[r2SCAN+rVV10] C30H28O4S4 in No. 2: energy above the convex hull = 189 meV/atom, cohesive energy per atom = 4.96 eV per atom, calculated density = 1.49 g/cm³
[DFT (r2SCAN)] LaNiAl6 in No. 123: 11 component of the elastic stiffness tensor in Voigt notation = 180 GPa, 12 component of the elastic stiffness tensor in Voigt notation = 29.0 GPa, 13 component of the elastic stiffness tensor in Voigt notation = 58.4 GPa, 33 component of the elastic stiffness tensor in Voigt notation = 167 GPa, 44 component of the elastic stiffness tensor in Voigt notation = 66.2 GPa, 66 component of the elastic stiffness tensor in Voigt notation = 58.6 GPa